DFT results

Within r2SCAN, MoCoNi2 [I4/mmm] is found to have a cell volume V (8 atoms) of 92.64 Å³.

BeZnSe2 [R-3m, No. 166] was studied in SevenNet-l3i5 (machine-learned potential), where its cell volume V (hexagonal axes, Z = 3) equals 202.5 Å³ and its volume per atom equals 16.88 Å³.

Within r2SCAN, La2PtSi2 [Immm, No. 71] is found to have a cell volume V of 230.9 Å³ and a number of atoms in the cell of 10.

In2ScPd3 [P4/mmm, No. 123] was studied in vdW-DF-C09, where its cell volume V (Z = 1) equals 104.8 Å³.